Calculated properties

compound	symmetry	method	cell volume V [Å³]	number of atoms in the cell
Co4Rh2Ni5	P1	MACE-MPA-0 (machine-learned potential)	128.9	11